{"compound": "cubic RbVN₂", "space_group": "Fd3̄m, #227", "system": "neutral vanadium vacancy, periodic cell with 32 atoms", "method": "r²SCAN", "remark": "doubtful", "total magnetic moment per cell [Bohr magnetons]": 4.994, "highest spin magnetic moment among all atomic sites [Bohr magnetons]": 0.437}
{"compound": "triclinic Sn₂Ge₂O₇", "space_group": "P1̄, #2", "method": "r2SCAN+rVV10", "calculated Eg [eV]": 2.42}
{"compound": "MoPtAu", "space_group": "Cmmm", "method": "r²SCAN", "volume [Å3/atom]": 15.9}
{"compound": "rhombohedral Sc₂AlCrS₆", "space_group": "R3, #146", "method": "r2SCAN + SOC", "total spin magnetisation (μ₀M_spin) [T]": 0.18}
{"compound": "tetragonal K₂NaMnCl₆", "space_group": "I4/m, #87", "system": "neutral K self-interstitial, 30-atom cell, chemical potentials of the pure elements", "method": "r²SCAN", "defect formation enthalpy ΔHf [eV]": -2.08}
{"compound": "monoclinic Sr₅CaSe₆", "space_group": "C2/m, #12", "system": "T = 600 K", "method": "r2SCAN+rVV10", "phonon frequency below which 50% of the heat is carried [cm^-1]": 60, "phonon frequency below which 90% of the heat is carried [cm^-1]": 107}
{"compound": "Cr4Sb2P3", "space_group": "Pmn21", "method": "r2SCAN+rVV10", "remark": "the magnetic order is undecided", "magnetization M [μB/atom]": 0.33}
{"compound": "rhombohedral Cs₃Ce₃SnSe₈", "space_group": "R3̄m, #166", "method": "r2SCAN+rVV10", "E_form [eV/atom]": -1.67}